Calculated properties

| formula | space group | theory | result |
|---|---|---|---|
| EuGe2-type CaSi2 | P-3m1 | r2SCAN | volume of the conventional unit cell (3 atoms) 64.27 Å³ |
| monoclinic GeSc7SnTe2 | #8 | r2SCAN | volume of the conventional unit cell (22 atoms) 513.7 Å³ |